Task: estimate the PET-OMat-S (machine-learned potential) result for YAlSc4N6 (Cm).
Answer: volume of the unit cell (Z = 2) 278.3 Å³

Task: estimate the HSE06 hybrid DFT result for Sc2FeZn4Ge2 (I4/mmm).
Answer: conventional cell volume (18 atoms) 313.0 Å³

Task: estimate the r2SCAN meta-GGA result for ordered Hf0.75Zr0.25Ru (Fmmm).
Answer: unit cell volume (64 atoms) 1085 Å³

Task: estimate the r2SCAN0 result for rock-salt CsH.
Answer: unit cell volume 259.2 Å³ and number of atoms in the cell 8

Q: What does PET-OMat-S (machine-learned potential) give for Mn3Co3AsP2 (P-62m)?
A: The volume of the unit cell (9 atoms) is 107.2 Å³ and the volume per atom is 11.91 Å³.

Task: estimate the r2SCAN meta-GGA result for LiBF4 (P21/m).
Answer: conventional cell volume 131.8 Å³ and number of formula units Z 2

Q: What does r2SCAN meta-GGA give for MgSnF6 (R-3)?
A: The unit cell volume (hexagonal axes) is 322.3 Å³ and the number of formula units Z is 3.

Task: estimate the r2SCAN+U result for In2NpBr4Cl2 (C2/m).
Answer: cell volume (Z = 2) 633.8 Å³

Task: estimate the PET-OMat-S (machine-learned potential) result for NbSiAs (P4/nmm).
Answer: unit cell volume (Z = 2) 98.59 Å³ and volume per atom 16.43 Å³

Q: What does GFN1-xTB (tight binding) give for Ti3C2N (Immm)?
A: The unit cell volume (Z = 2) is 115.5 Å³ and the volume per atom is 9.626 Å³.

Q: What does PET-OMat-S (machine-learned potential) give for Li2FeCoO4 (P2/m)?
A: The volume of the unit cell is 67.15 Å³ and the number of formula units Z is 1.

Task: estimate the DFT (PBEsol) result for GeSi7 (I-42m).
Answer: conventional cell volume 325.1 Å³, number of formula units Z 2 and volume per atom 20.32 Å³

Q: What does r2SCAN+rVV10 give for RbLi2BiCl6 (R-3)?
A: The volume of the conventional unit cell (hexagonal axes, Z = 3) is 877.8 Å³ and the volume per atom is 29.26 Å³.

Q: What does r2SCAN meta-GGA give for ZrCrFe (Amm2)?
A: The unit cell volume is 377.0 Å³ and the number of formula units Z is 8.

Task: estimate the r2SCAN+rVV10 result for Ag4Hg3Sn2Se9 (P1).
Answer: unit-cell volume 484.7 Å³ and number of atoms in the cell 18

Q: What does r2SCAN meta-GGA give for Ti3IrC2 (P63/mmc)?
A: The volume of the unit cell (Z = 2) is 142.4 Å³.

Q: What does HSE06+D3 give for GeIBr (R-3m)?
A: The volume of the unit cell (hexagonal axes) is 563.0 Å³ and the number of formula units Z is 6.

Task: estimate the r2SCAN meta-GGA result for BaSr3Mg4 (Im-3m).
Answer: unit cell volume (16 atoms) 609.8 Å³

Task: estimate the rev-vdW-DF2 result for Sn2Mg2SeTe3 (P3m1).
Answer: cell volume 290.4 Å³, number of atoms in the cell 8 and volume per atom 36.30 Å³

Q: What does SevenNet-l3i5 (machine-learned potential) give for Sr5CaNb2O8 (I4/mmm)?
A: The cell volume is 489.7 Å³ and the number of formula units Z is 2.

Q: What does HISS+SOC give for BaHfV2O8 (P-3m1)?
A: The unit cell volume is 197.3 Å³ and the number of formula units Z is 1.

Q: What does r2SCAN meta-GGA give for ZrB (Cmcm)?
A: The cell volume V is 108.4 Å³ and the number of atoms in the cell is 8.

Q: What does optB86b-vdW give for K2MgSbI (Pmmn)?
A: The unit-cell volume is 349.9 Å³, the number of formula units Z is 2 and the volume per atom is 34.99 Å³.

Q: What does r2SCAN meta-GGA give for MgPbSnSe3 (P3m1)?
A: The conventional cell volume is 155.1 Å³ and the number of formula units Z is 1.